Calculated properties

CePtSb (F-43m, #216) was studied in DFT (r2SCAN), where its relative energy of the ZrBeSi-type form equals 4 meV per atom.